| Formula | Space group | Method | Result |
|---|---|---|---|
| USi3 | Pm-3m | LDA (VWN) | density of states within about 0.2 eV of the Fermi level 0.777 states/eV per atom; mean Fermi velocity 4.348 10⁵ m/s |
| Ce2STeH2 | P-3m1 | WC | density of states within about 0.2 eV of the Fermi level 2.029 states/eV per atom; spin polarisation near the Fermi level 89.07 %; largest spin moment on one atom 0.865 μB |